Cr1 Cu1 Mn1 Se4 (Imma) | DFT-r2SCAN | Cu 3d PDOS at EF (states/eV/Cu atom): 0.28 | Mn 3d PDOS at EF (states/eV/Mn atom): 0.24 | Cr 3d PDOS at EF (states/eV/Cr atom): 0.12 | Se 4p PDOS at EF (states/eV/Se atom): 0.32
Br6 Cl1 Cs2 U1 (R-3) | r2SCAN+U | E_hull: 98 meV/atom | mass density: 4.18 g/cm^3
ScZr2Zn6 (P6/mmm) | PET-OMat-S (machine-learned potential) | mean atomic volume: 17 Å³/atom
ZrSn2S2Se4 (P3m1) | MACE-MPA-0+D3(BJ) (machine-learned potential) | C44: 8.00 GPa | Poisson's ratio (Voigt–Reuss–Hill average): 0.238
Y2Au4Ga3Ge (P-4m2) | DFT-r2SCAN | Fermi-level density of states: 0.40 per eV per atom
OsBr4 (osmium(IV) bromide) (Pbca), (011) slab, top layer Br, then Br, OsBr3 and OsBr3, from the bulk band edges | DFT-HSE06 | surface ionization potential (IP): 6.7 eV
PbSn2Zn2Te5 (I4mm) | r2SCAN-L | density of states N(E) averaged over approximately EF ± 0.2 eV: 0.157 states/eV per atom
hexagonal Mn5Si3, neutral vacant Mn site, 4d (1/3, 2/3, z) with z = 0, Mn-rich chemical potentials | DFT-r2SCAN | energy of formation with atoms fixed at their unrelaxed positions: 1.74 eV | change in total magnetic moment: -2.5 μ_B
P1 Rh6 Y2 (Fm-3m) | DFT-r2SCAN | average Bader charge of Y: 1.74 e | average Bader charge of Rh: -0.59 e | average Bader charge of P: 0.08 e
kyanite-type Al2GeO5 (P-1), at 600 K | DFT-r2SCAN | lattice thermal conductivity (kL): 9.6 W/(m K) | lattice thermal conductivity κl in the absence of isotopic disorder: 9.6 W/(m K) | κph with boundary scattering for 100 nm grains: 6.4 W/(m K) | phonon thermal diffusivity: 2.5 mm²/s | heat capacity at constant volume (Cv): 3.78 MJ/(m³ K) | heat-capacity-weighted anharmonic linewidth-to-frequency ratio in percent: 2.0
N1 S3 Sm3 (Pnma) | DFT-r2SCAN | mean atomic volume: 22 Å³/atom
Cu3 La3 Sb4 (I-43d), Sb-site Te | DFT-HSE06 | donor level (+/0) above Ev: 0.54 eV | donor level (+/0) below Ec: 0.00 eV
Al6 Ga1 Ru5 (Immm) | DFT-r2SCAN | bulk modulus B: 197 GPa
Au1 Ga1 Se2 (Cc) | r2SCAN+rVV10 | normalized first moment of the occupied Se 4p projected density of states about the VBM: -3.31 eV
In0.0625Al0.5Ga0.4375Sb/Hg0.3125Cd0.6875S0.3125Se0.6875 on InAs(110) | HSE06 + SOC | valence band discontinuity ΔEv (positive if higher in In0.0625Al0.5Ga0.4375Sb): 1.128 eV | calculated energy gap of In0.0625Al0.5Ga0.4375Sb: 1.061 eV | calculated energy gap of Hg0.3125Cd0.6875S0.3125Se0.6875: 0.950 eV
Cs2 Np1 Pb2 S6 (C2/m) | r2SCAN+rVV10 | E_hull: 62 meV/atom | cohesion energy: 3.98 eV per atom | mass density: 5.17 g/cm^3 | ΔHf (incl. SOC): -1.121 eV per atom
La4 O12 Zr3 (P1), O-site N, 1a site, fractional coordinates 0.66, 0.49, 0.18, growth limit where the defect forms most readily | r2SCAN with HSE06 band edges | formation energy (charge +3, Fermi level at VBM): -4.27 eV | formation energy (charge +2, Fermi level at VBM): -3.08 eV | formation energy (charge 0, Fermi level at VBM): 1.85 eV | formation energy (charge -1, Fermi level at VBM): 3.80 eV
Sb2 Sr1 (P21/m) | PET-OMAD-S (machine-learned potential) | formation enthalpy: -0.7 eV per atom
Hf2 Mn1 V3 (R-3m) | DFT-HSE06 | lowest zone-center optical phonon frequency (negative if imaginary): 149.0 cm⁻¹
Ag5 Al2 F12 (C2/m) | DFT-r2SCAN | E_hull: 66 meV/atom | cohesion energy: 3.98 eV per atom | mass density: 5.18 g/cm^3
Sc2AuZn (P4/mmm) | DFT-r2SCAN | ρλ product along the least favorable axis: 28.8 ×10⁻¹⁶ Ω m²
F8 In2 Mn3 (C2/m) | r2SCAN+U+rVV10 | modulus of rigidity: 6.8 GPa | E-modulus: 18.4 GPa | Poisson's ratio (μ): 0.35 | mass density: 3.91 g/cm^3 | B: 16.7 GPa | universal elastic anisotropy (AU): 5.4
WFe4Ir (F-43m) | DFT-r2SCAN | logarithmic derivative of the magnetic moment with respect to volume: 1.16 | B: 227 GPa
In2 Ni1 Pd9 (P4/mmm) | PBEsol+DMFT | largest paramagnetic-state d-shell local moment at long times: 0.584 μ_B | maximum short-time (τ = 0) d-shell moment: 1.030 μ_B | mass enhancement m*/m: 1.328
C4H5N3S (P-1) | r2SCAN+rVV10 | stiffness coefficient c44: 1.1 GPa | stiffness coefficient c55: 5.2 GPa | stiffness coefficient c66: 11.8 GPa | stiffness coefficient c14: 1.5 GPa | stiffness coefficient c15: 1.7 GPa | stiffness coefficient c16: -0.4 GPa
Pd1 Rh9 V2 (P4/mmm) | DFT-r2SCAN | modulus of rigidity: 147 GPa | E-modulus: 373 GPa | Poisson's ratio (μ): 0.27 | mass density: 11.5 g/cm^3 | B: 267 GPa | universal elastic anisotropy (AU): 0.40
ZnGa3ON3 (P1) | r2SCAN shifted to the HSE06 gap | refractive index na at 589 nm: 2.25 | n(589 nm, E nearly ⊥ ac): 2.31 | n(589 nm) at 6° from c: 2.32
Ga3 La2 Si2 (C2/m) | DFT-r2SCAN | ρλ product along the least favorable axis: 21.9 ×10⁻¹⁶ Ω m²
Ag3 Al1 La2 Zn4 (P-4m2) | DFT-r2SCAN | ρλ product along the least favorable axis: 25.3 ×10⁻¹⁶ Ω m²
cubic C (100) on a ScAlN2 (010) [wurtzite (10-10)] substrate | r2SCAN+rVV10 | ideal work of separation: 2.70 J m⁻² | minimum interfacial distance: 1.53 Å | potential step due to the interface dipole: 3.49 eV
Mo5 Nb2 (R-3m) | DFT-r2SCAN | reflectivity at 589 nm: 60.30 % | refractive index n (λ = 589 nm): 3.697 | 589 nm extinction coefficient: 3.897 | refractive index n (λ = 193 nm): 0.935 | 193 nm extinction coefficient: 3.199
Hg2Zn2Se3Te (C2) | PET-OMAD-S (machine-learned potential) | formation enthalpy: -0.4 eV per atom